Simulation summary

Formula  Space group  Method  Result
C15 Laves phase BaRh₂  -  LDA (VWN)  D(E) averaged from about 0.2 eV below to about 0.2 eV above EF 1.351 states/eV per atom; largest single-site spin moment (m_max) 0.000 μ_B
cubic Au2 Na1  Fd3̄m  r2SCAN  D(E) averaged from about 0.2 eV below to about 0.2 eV above EF 0.224 states/eV per atom
TiSi  Fm-3m  WC  D(E) averaged from about 0.2 eV below to about 0.2 eV above EF 0.297 states/eV per atom; ⟨vF⟩ 3.499 10⁵ m/s; Drude plasma energy ħω_p averaged over directions 2.416 eV; directionally averaged resistivity–mean free path product 35.02 10⁻¹⁶ Ω m²
tetragonal Al1 Co2 Mo1  P4/mmm  PBEsol  D(E) averaged from about 0.2 eV below to about 0.2 eV above EF 0.475 states/eV per atom; ⟨vF⟩ 3.847 10⁵ m/s; Voigt–Reuss–Hill shear modulus 144.4 GPa; Hill-averaged Young's modulus 359.9 GPa; C11 447.5 GPa; C12 108.8 GPa